DFT results

HSE06 hybrid DFT predicts that HgTh2N2Te2 [P-4m2, #115] has an atomic volume of 24.9 Å³ per atom.